Crystal  Space group  Theory  EFG tensor eigenvalue V_zz for V [×10²¹ V/m²]  EFG asymmetry parameter η at the V site  Magnitude of C_Q(V) [MHz]  Highest pure quadrupole resonance frequency of vanadium [MHz]
VMo₃Cr₄  Pmmm, #47  r2SCAN  -0.36  0.78  0.456  0.091